Task: estimate the r²SCAN result for Mn6MoTi5 (#71).
Answer: elastic stiffness C11 210 GPa, elastic stiffness C12 76.0 GPa, elastic stiffness C13 133 GPa, elastic stiffness C22 269 GPa, elastic stiffness C23 71.7 GPa and elastic stiffness C33 208 GPa

Q: What does r2SCAN+rVV10 give for Sc4SnTe4 (#12)?
A: The Sc 3d partial density of states at the Fermi level per eV per Sc atom is 0.20, the Sn 5s partial density of states at the Fermi level per eV per Sn atom is 0.00, the Sn 5p partial density of states at the Fermi level per eV per Sn atom is 0.13, the Te 5s partial density of states at the Fermi level per eV per Te atom is 0.001 and the Te 5p partial density of states at the Fermi level per eV per Te atom is 0.049.